Computed values

formula, symmetry, theory, remark, result
RbLiLu2Te4, R-3m, DFT-r2SCAN, -, "unit-cell volume (hexagonal axes, 24 atoms) 767.8 Å³; volume per atom 31.99 Å³"
TiMoN2, I41/amd, SevenNet-l3i5 (machine-learned potential), -, volume of the conventional unit cell 160.2 Å³; number of atoms in the cell 16
Hg2Cd3S2Te3, R3m, PET-OMat-S (machine-learned potential), -, unit cell volume (hexagonal axes) 973.1 Å³; number of atoms in the cell 30
molybdite (MoO3), -, DFT (LDA), -, volume of the unit cell 189.7 Å³; number of atoms in the cell 16; volume per atom 11.86 Å³
Rb2TiCl2I4, C2/m, PET-OMat-S (machine-learned potential), -, cell volume V (Z = 2) 708.9 Å³; volume per atom 39.38 Å³
GaAlTe3, Cmc2_1, DFT (LDA), -, volume of the unit cell 565.2 Å³; number of formula units Z 4
YZrZn2, P4/mmm, N12, -, unit cell volume 79.92 Å³; number of atoms in the cell 4; volume per atom 19.98 Å³
LuMo5, P4/mmm, DFT-r2SCAN, -, volume of the unit cell (6 atoms) 101.8 Å³
MgHgZn2Te4, P3m1, DFT (LDA), -, unit cell volume 242.5 Å³; number of formula units Z 1
CuAgAl2S2Te2, P1, WC, -, conventional cell volume (8 atoms) 189.1 Å³
CaF2-type FeSi2, -, PET-OMat-S (machine-learned potential), -, volume of the unit cell (12 atoms) 157.6 Å³; volume per atom 13.13 Å³
HgS, Cm, MACE-MPA-0+D3(BJ) (machine-learned potential), -, cell volume (Z = 12) 626.2 Å³
Lu2Pt3Si, P-1, DFT-r2SCAN, -, unit cell volume 220.4 Å³; number of formula units Z 2
MgNb2O6, Amm2, DFT-r2SCAN, -, unit-cell volume (18 atoms) 306.4 Å³
HfMoCN, R3m, DFT-PBE, -, cell volume V (hexagonal axes) 134.7 Å³; number of formula units Z 3; volume per atom 11.22 Å³
Ce3Ga, Pm-3m, DFT-PBEsol, -, volume of the unit cell (Z = 1) 92.76 Å³
BeCdSe2, Pna21, MACE-MPA-0 (machine-learned potential), -, cell volume 367.1 Å³; number of formula units Z 4
Cd7Zn8SnSe8S8, P1, DFT-r2SCAN, -, unit cell volume 774.4 Å³; number of atoms in the cell 32; volume per atom 24.20 Å³
SrAgSn, P-62m, DFT-r2SCAN, -, cell volume V 241.8 Å³; number of atoms in the cell 9; volume per atom 26.86 Å³
ZrTiN2, P4/mmm, DFT-PBE, -, volume of the unit cell 43.89 Å³; number of formula units Z 1
KCdPS4, I-4, DFT-PBEsol, -, volume of the unit cell 407.7 Å³; number of formula units Z 2
BaO2, Cmmm, DFT-PBE, doubtful: it relaxed to a cell whose proportions differ from the given one's by over 8%, conventional cell volume 109.2 Å³; number of formula units Z 2
Mg3Al3Si2TaO14, P321, MACE-MPA-0 (machine-learned potential), -, unit-cell volume (Z = 1) 251.9 Å³; volume per atom 10.95 Å³
CeGa2Al2, I4/mmm, DFT-PBE, -, unit-cell volume (Z = 2) 197.6 Å³; volume per atom 19.76 Å³